{"formula": "Mg2La2Pt3", "sg": "R-3m, rhombohedral", "xc": "PBEsol", "formation energy per atom [eV/atom]": -0.8}
{"formula": "C6H4CuNO2", "sg": "Fdd2", "xc": "r²SCAN+rVV10", "formation energy per atom [eV/atom]": -0.2}
{"formula": "Sc8Ru2Sn", "sg": "Imm2, orthorhombic", "xc": "r2SCAN", "formation energy per atom [eV/atom]": -0.4}
{"formula": "GeSn4C", "sg": "Cm, monoclinic", "xc": "LDA", "remark": "doubtful: it includes the strain energy of another functional's geometry", "formation energy per atom [eV/atom]": 0.4}
{"formula": "YIn2Ga6", "sg": "P6/mmm", "xc": "TM", "remark": "doubtful: it includes the strain energy of another functional's geometry", "formation energy per atom [eV/atom]": -0.2}
{"formula": "MgSrCaFeO6", "sg": "F-43m, cubic", "xc": "PBEsol", "formation energy per atom [eV/atom]": -1.9}
{"formula": "KSb4F13", "sg": "I4/m, tetragonal", "xc": "r²SCAN+rVV10", "formation energy per atom [eV/atom]": -2.6}
{"formula": "SrPd3AgAu", "sg": "P-6m2, hexagonal", "xc": "r2SCAN", "formation energy per atom [eV/atom]": -0.4}